Simulation summary

Calculations on TaMoCN (space group #156) with r2SCAN yield a volume of the unit cell (Z = 1) of 42.88 Å³.

With r2SCAN, we obtain for SnSiC (space group #44) a unit cell volume (12 atoms) of 205.6 Å³ and a volume per atom of 17.13 Å³.